Computed values

Q: What does a thermal average over PBEsol's bands (fitted to HSE06's) give for zinc-blende CuBr?
A: The conduction-band conductivity mass m*<sub>σ</sub> based on HSE06 band energies is 0.246 m_e.